DFT results

When Cd6Se3TeS2 (P31m) is calculated with HISS, the volume of the conventional unit cell (12 atoms) is 338.7 Å³.

When wurtzite AlN (P63mc) is calculated with DFT (PBEsol), the volume of the conventional unit cell is 41.92 Å³ and the number of formula units Z is 2.

When GaAlO3 (R3m) is calculated with PET-OMat-S+D3(BJ) (machine-learned potential), the volume of the conventional unit cell (hexagonal axes) is 157.1 Å³ and the number of atoms in the cell is 15.

We ran DFT (PBEsol) on Tl3InP2Bi2 (C2) and found that its volume of the conventional unit cell is 520.2 Å³, its number of atoms in the cell is 16 and its volume per atom is 32.51 Å³.

We ran DFT (PBEsol) on Na4HF3 (Pm-3m) and found that its volume of the conventional unit cell (8 atoms) is 101.1 Å³ and its volume per atom is 12.64 Å³.

When InBi (F-43m) is calculated with vdW-DF-cx, the volume of the conventional unit cell (Z = 4) is 310.6 Å³ and the volume per atom is 38.83 Å³.

When CsRbBa2Cl6 (P4/mmm) is calculated with DFT (PBE), the volume of the conventional unit cell is 447.9 Å³ and the number of atoms in the cell is 10.

We ran r2SCAN+U+rVV10 on Co7Si6O12Cl14 (P-3) and found that its volume of the conventional unit cell (78 atoms) is 1398 Å³.

We ran DFT (r2SCAN) on BaPt2Ga5 (Immm) and found that its volume of the conventional unit cell (Z = 2) is 318.7 Å³.

When V5Ge3 (P63/mcm) is calculated with DFT (r2SCAN), the volume of the conventional unit cell is 229.3 Å³ and the number of atoms in the cell is 16.

We ran DFT (LDA) on InAlO3 (I4/mcm) and found that its volume of the conventional unit cell (20 atoms) is 193.1 Å³.

When Hf4AuCu (C2/m) is calculated with PET-OMAD-S (machine-learned potential), the volume of the conventional unit cell (12 atoms) is 228.9 Å³ and the volume per atom is 19.07 Å³.

We ran PBE+D3(BJ) on ordered WZrS2.5Se1.5 (P3m1) and found that its volume of the conventional unit cell (12 atoms) is 243.2 Å³.

When ordered LaScHf0.5Zr0.5Pt2 (C222) is calculated with vdW-DF-cx, the volume of the conventional unit cell is 449.5 Å³ and the number of atoms in the cell is 20.

We ran PET-OMat-S (machine-learned potential) on Mn4RhCo3 (I4/mmm) and found that its volume of the conventional unit cell (16 atoms) is 195.2 Å³.

We ran PET-MAD-S 1.6 (machine-learned potential) on Li2PbIn (I4/mmm) and found that its volume of the conventional unit cell is 664.8 Å³ and its number of formula units Z is 8.

When Hf2ZrS (R3m) is calculated with DFT (r2SCAN), the volume of the conventional unit cell (hexagonal axes, 12 atoms) is 246.0 Å³.

When β-P4S5 is calculated with r2SCAN+D3(BJ), the volume of the conventional unit cell (Z = 2) is 409.5 Å³.

When MnPt2B (C2/m) is calculated with DFT (PBE), the volume of the conventional unit cell is 213.0 Å³ and the number of formula units Z is 4.

When YCd2SbO6 (R3) is calculated with DFT (r2SCAN), the volume of the conventional unit cell (hexagonal axes) is 395.1 Å³ and the number of formula units Z is 3.

When FePt2Ni (P4/mmm) is calculated with DFT (PBE), the volume of the conventional unit cell (Z = 1) is 55.14 Å³.

When RbCuO (I4/mmm) is calculated with r2SCAN+rVV10, the volume of the conventional unit cell (24 atoms) is 509.8 Å³.

We ran DFT (PBEsol) on Cs2AuAsI6 (P4/mmm) and found that its volume of the conventional unit cell is 382.6 Å³, its number of formula units Z is 1 and its volume per atom is 38.26 Å³.

When Nb7Mo (I4/mmm) is calculated with GFN1-xTB (tight binding), the volume of the conventional unit cell is 296.7 Å³, the number of formula units Z is 2 and the volume per atom is 18.55 Å³.